Simulation summary

## In1 Ir1 Mg1 Zr1 in F-43m
DFT-r2SCAN results
electron effective mass: 1.10 mₑ

## Ag1 Al1 S4 Sn1 in C2
rSCAN results
electron effective mass: 0.34 mₑ

## wurtzite GaP in P6_3mc, +1.12% [1-100]/[11-20] shear strain
SCAN results
remark: doubtful
electron effective mass: 0.19 mₑ
measured: unstrained GaP (zincblende, F-43m): electron mass 0.35 m_e (X minimum)

## CrCl2 in Pnnm
r2SCAN+U results
electron effective mass: 2.90 mₑ

## K1 Nb3 O12 Se2 in Pbcm
DFT-r2SCAN results
electron effective mass: 1.40 mₑ

## Ge1 Si10 Sn3 in R3m
DFT-r2SCAN results
remark: doubtful: the gap is so narrow that the bands may be inverted
electron effective mass: 0.31 mₑ

## ordered Hf0.5Zr0.5Si2C3 in Cm
mTASK results
electron effective mass: 0.32 mₑ

## Ba4Fe2PtO10 in Cmce
r2SCAN+U results
electron effective mass: 5.10 mₑ

## Ag1 Ba2 F1 O2 in R-3m
DFT-PBEsol results
remark: doubtful
electron effective mass: 0.93 mₑ

## F1 I1 Rb2 in P4/nmm
r2SCAN+rVV10 results
electron effective mass: 0.40 mₑ

## Li2 Ni3 O8 Sb1 in R-3
r2SCAN+U results
electron effective mass: 5.70 mₑ

## As4 S3 Se2 in C2/c, -3.6% axial strain in the [100] direction
r2SCAN+D3(BJ) results
electron effective mass: 0.55 mₑ

## Bi1 F6 Sc1 in R-3
DFT-HSE06 results
remark: doubtful
electron effective mass: 0.94 mₑ

## Cs2BaAs2O6 in C2/m
DFT-r2SCAN results
electron effective mass: 0.92 mₑ

## Cr1 K1 Li1 O4 in I-4, (001) biaxial strain, ε = +1%
HSE03 results
electron effective mass: 3.87 mₑ

## Mg4HgPbSe4Te2 in Cm, -3% biaxial strain in the (010) plane
DFT-PBEsol results
electron effective mass: 0.20 mₑ

## Cd1 Cu2 Ge1 S2 Se2 in Fmm2
DFT-HSE06 results
electron effective mass: 0.14 mₑ

## F6 Sn1 Sr1 in R-3m
DFT (LDA) results
electron effective mass: 0.55 mₑ

## Sr-hardystonite (Sr2ZnSi2O7)
DFT-r2SCAN results
electron effective mass: 0.46 mₑ

## Ag1 Al1 Cr4 Se8 in F-43m
DFT-r2SCAN results
electron effective mass: 0.47 mₑ

## Ba3 Hf1 O9 V2 in C2
r2SCAN+U results
electron effective mass: 1.90 mₑ

## CdSbS2Cl in Pnma
DFT-r2SCAN results
electron effective mass: 0.44 mₑ

## PbSnTeO6 in P-31c
DFT-r2SCAN results
electron effective mass: 0.46 mₑ

## Hg1 Mg2 Se2 Te1 in Cmc2_1
LAK results
electron effective mass: 0.20 mₑ

## ordered MnCd0.5Hg0.5S1.5Se0.5 in Pm
DFT-r2SCAN results
remark: not the ground state
electron effective mass: 0.10 mₑ

## C3H12GaN in R3m
r2SCAN+D3(BJ) results
remark: doubtful
electron effective mass: 2.11 mₑ